Simulation summary

crystal; space group; functional; result
Rh2Pt3Cu; P4/mmm; r2SCAN meta-GGA; "slope of ln(magnetic moment) vs. ln(volume) 5.07; hydrostatic bulk modulus 242 GPa"
Y3MnC3; Cmcm; r2SCAN meta-GGA; "slope of ln(magnetic moment) vs. ln(volume) 3.50; hydrostatic bulk modulus 119 GPa"
Ag7MgF12; R-3; r2SCAN meta-GGA; "slope of ln(magnetic moment) vs. ln(volume) 0.08; hydrostatic bulk modulus 22.2 GPa"
Mn3ZnC; Pm-3m; r2SCAN meta-GGA; "slope of ln(magnetic moment) vs. ln(volume) 0.75; hydrostatic bulk modulus 119 GPa"
Fe4Co3; I4/mmm; r2SCAN meta-GGA; "slope of ln(magnetic moment) vs. ln(volume) 0.42; hydrostatic bulk modulus 193 GPa"
Ti5TaAl2; Pbam; r2SCAN meta-GGA; "slope of ln(magnetic moment) vs. ln(volume) 14.5; hydrostatic bulk modulus 122 GPa"
MoCrGaC; P-6m2; r2SCAN meta-GGA; "slope of ln(magnetic moment) vs. ln(volume) 1.49; hydrostatic bulk modulus 178 GPa"
Y2Fe2C3; C2/m; r2SCAN meta-GGA; "slope of ln(magnetic moment) vs. ln(volume) 12.9; hydrostatic bulk modulus 125 GPa"
MnNiAs; Pnma; r2SCAN meta-GGA; "slope of ln(magnetic moment) vs. ln(volume) 0.42; hydrostatic bulk modulus 122 GPa"
Ba2Fe2Ti4O13; C2/m; r2SCAN+U; "slope of ln(magnetic moment) vs. ln(volume) 0.03; hydrostatic bulk modulus 138 GPa"
NbCrMnAl; F-43m; r2SCAN meta-GGA; "slope of ln(magnetic moment) vs. ln(volume) 1.03; hydrostatic bulk modulus 175 GPa"
Fe5Si; Cmmm; r2SCAN meta-GGA; "slope of ln(magnetic moment) vs. ln(volume) 0.83; hydrostatic bulk modulus 160 GPa"
Co8Pd; I4/mmm; r2SCAN meta-GGA; "slope of ln(magnetic moment) vs. ln(volume) 0.53; hydrostatic bulk modulus 191 GPa"
C8H4Cl2CuN2S4; C2/m; r2SCAN+rVV10; "slope of ln(magnetic moment) vs. ln(volume) 0.11; hydrostatic bulk modulus 16.7 GPa"
Co7Ni2; P-31m; r2SCAN meta-GGA; "slope of ln(magnetic moment) vs. ln(volume) 0.51; hydrostatic bulk modulus 215 GPa"
Zr5PdZn4; P4/mmm; r2SCAN meta-GGA; "slope of ln(magnetic moment) vs. ln(volume) 3.62; hydrostatic bulk modulus 118 GPa"
Nb5Fe4Si4; I4/m; r2SCAN meta-GGA; "slope of ln(magnetic moment) vs. ln(volume) 0.94; hydrostatic bulk modulus 191 GPa"
MnNiPdPt; Pmmm; r2SCAN meta-GGA; "slope of ln(magnetic moment) vs. ln(volume) 0.46; hydrostatic bulk modulus 184 GPa"
Ba5Au2Sn; I4/mcm; r2SCAN meta-GGA; "slope of ln(magnetic moment) vs. ln(volume) 0.16; hydrostatic bulk modulus 23.7 GPa"
VFeB3; Cmcm; r2SCAN meta-GGA; "slope of ln(magnetic moment) vs. ln(volume) 2.68; hydrostatic bulk modulus 273 GPa"
Ti2NbSb; P4/mmm; r2SCAN meta-GGA; "slope of ln(magnetic moment) vs. ln(volume) 12.1; hydrostatic bulk modulus 135 GPa"
FeVSe4; Cm; r2SCAN+rVV10; "slope of ln(magnetic moment) vs. ln(volume) 1.36; hydrostatic bulk modulus 29.5 GPa"
BaCa6; C2/m; r2SCAN meta-GGA; "slope of ln(magnetic moment) vs. ln(volume) 1.98; hydrostatic bulk modulus 15.0 GPa"
Ti2MoSb; P4/mmm; r2SCAN meta-GGA; "slope of ln(magnetic moment) vs. ln(volume) 4.72; hydrostatic bulk modulus 152 GPa"
CaCo3Rh4O12; Im-3; r2SCAN+U; "slope of ln(magnetic moment) vs. ln(volume) 0.83; hydrostatic bulk modulus 233 GPa"
CaMn4Al8; I4/mmm; r2SCAN meta-GGA; "slope of ln(magnetic moment) vs. ln(volume) 1.19; hydrostatic bulk modulus 81.1 GPa"
V3Mn4Al; Pmmm; r2SCAN meta-GGA; "slope of ln(magnetic moment) vs. ln(volume) 1.38; hydrostatic bulk modulus 98.7 GPa"
Ca5Sn3F; I4/mcm; r2SCAN meta-GGA; "slope of ln(magnetic moment) vs. ln(volume) 1.49; hydrostatic bulk modulus 41.6 GPa"
La2Co3Si5; Ibam; r2SCAN meta-GGA; "slope of ln(magnetic moment) vs. ln(volume) 3.45; hydrostatic bulk modulus 126 GPa"
Nb2WMn; P4/mmm; r2SCAN meta-GGA; "slope of ln(magnetic moment) vs. ln(volume) 2.69; hydrostatic bulk modulus 158 GPa"
Sr6Ga2N; Fm-3m; r2SCAN meta-GGA; "slope of ln(magnetic moment) vs. ln(volume) -0.04; hydrostatic bulk modulus 25.7 GPa"
Sc2FeCo3; P63/mmc; r2SCAN meta-GGA; slope of ln(magnetic moment) vs. ln(volume) 0.95